At the the Boltzmann equation for a metal (r2SCAN, scaled by Ziman's formula, with PBEsol's spin-orbit correction) level, ordered Hf0.75Zr0.25C in R-3m, no. 166 shows a phonon-limited resistivity at 77 K by Ziman's formula in r2SCAN, with any correction for spin-orbit coupling of 1.01 μΩ cm.